First-principles data

Crystal	Method	Remark	Result
RhSi(110) [P2$_1$3]/P(010) [Cmce] junction	r²SCAN+rVV10	this method failed a lab check: work of separation	interface separation energy 0.98 J/m²
P-4m2 Si3Ge(210) [diamond structure (310)] on P-3m1 CaMg2As2(10-11)	r²SCAN+rVV10	-	interface separation energy 0.94 J/m²; shortest nearest-neighbour distance across the interface 2.46 angstrom; potential step due to the interface dipole 1.54 eV
Nb$_2$GaC(0001) [P6$_3$/mmc]/CdS(111)A [F$\bar{4}$3m] junction	r²SCAN+rVV10	this method failed a lab check: work of separation	interface separation energy 3.09 J/m²
Cu(100) [Fm$\bar{3}$m]/CuTe(001) [Pmmn] junction	r²SCAN+rVV10	-	interface separation energy 1.12 J/m²; shortest nearest-neighbour distance across the interface 2.67 angstrom; V$_{CPD}$ 0.0359 eV